Crystal	Symmetry	Theory	Result
ordered W0.4Mo0.6	Fmmm, orthorhombic	DFT-PBEsol	unit cell volume (20 atoms) 309.6 Å³
Ba4TlN2	R-3m, rhombohedral	rev-vdW-DF2	unit cell volume (hexagonal axes, Z = 3) 681.0 Å³
Sc4C2BiAs	P-6m2, hexagonal	DFT-r2SCAN	volume of the unit cell 141.3 Å³; number of atoms in the cell 8
MgPd2Ag6	C2/m, monoclinic	DFT-r2SCAN	conventional cell volume 299.7 Å³; number of formula units Z 2